| Crystal | Symmetry | Theory | Result |
|---|---|---|---|
| MnFe$_{4}$B$_{2}$P | #140 | r²SCAN | imaginary part of the dielectric constant due to interband transitions at 3 eV 11; imaginary part of the dielectric constant due to interband transitions at 5 eV 8.8 |
| Sc$_{3}$RuPt$_{2}$Ga$_{3}$ | #189 | r²SCAN | imaginary part of the dielectric constant due to interband transitions at 3 eV 19; imaginary part of the dielectric constant due to interband transitions at 5 eV 9.1 |
| BaRh$_{2}$Ga$_{5}$ | #71 | r²SCAN | imaginary part of the dielectric constant due to interband transitions at 0.5 eV 60; imaginary part of the dielectric constant due to interband transitions at 0.75 eV 39; imaginary part of the dielectric constant due to interband transitions at 1 eV 33; imaginary part of the dielectric constant due to interband transitions at 1.25 eV 26; imaginary part of the dielectric constant due to interband transitions at 1.5 eV 24; imaginary part of the dielectric constant due to interband transitions at 2 eV 14 |
| Ni2CoGe | P4/mmm | r²SCAN | imaginary part of the dielectric constant due to interband transitions at 3 eV 12; imaginary part of the dielectric constant due to interband transitions at 5 eV 9.1 |